Within HSE, a zinc interstitial (Zn_i) in a-Ta28.57O71.43 (remark: this method missed its lab check; a learned potential made the glass) is found to have a standard deviation of the site distribution of vertical levels for the 0 to +1 transition, referenced to the valence band top of 0.49 eV.
Within HSE, Zn on Ti's site in amorphous TiO2 (remark: this method missed its lab check; a learned potential made the glass) is found to have a standard deviation of the site distribution of vertical levels for the -1 to -2 transition, referenced to the valence band top of 0.37 eV and a standard deviation of the site distribution of vertical levels for the -2 to -1 transition, referenced to the valence band top of 0.13 eV.
Within HSE, Re on Zr's site in amorphous ZrO2 (remark: this method missed its lab check; a learned potential made the glass) is found to have a standard deviation of the site distribution of vertical levels for the 0 to -1 transition, referenced to the valence band top of 0.07 eV and a standard deviation of the site distribution of vertical levels for the -1 to 0 transition, referenced to the valence band top of 0.60 eV.
Within HSE, a carbon interstitial (C_i) in a-Al40O60 (remark: this method missed its lab check; a learned potential made the glass; only 3 of 6 sites gave a value) is found to have a standard deviation of the site distribution of vertical levels for the +1 to 0 transition, referenced to the valence band top of 1.02 eV.
The lanthanum vacancy (V_La) in a-La40O60 was studied in HSE (remark: this method missed its lab check; a learned potential made the glass), where its standard deviation of the site distribution of vertical levels for the -2 to -3 transition, referenced to the valence band top equals 0.15 eV.
Within HSE, Co on Al's site in amorphous Al2SiO5 (remark: this method missed its lab check; a learned potential made the glass; HSE06 spreads holes too much in silica; only 2 of 6 sites gave a value) is found to have a standard deviation of the site distribution of vertical levels for the 0 to +1 transition, referenced to the valence band top of 0.05 eV.
Within HSE, a chlorine-on-nitrogen substitution (Cl_N) in a-Si40N40O20 (remark: this method missed its lab check in oxides; a learned potential made the glass; only 3 of 6 sites gave a value) is found to have a standard deviation of the site distribution of vertical levels for the -1 to 0 transition, referenced to the valence band top of 0.57 eV.